| Compound | Space group | Method | Conventional cell volume [Å³] | Number of formula units Z |
|---|---|---|---|---|
| AuMnSi$_{2}$ | No. 123 | r²SCAN | 1062 | 19 |
| CaRb$_{2}$F$_{2}$I$_{2}$ | No. 139 | PET-MAD-S 1.6 (machine-learned potential) | 410.9 | 2 |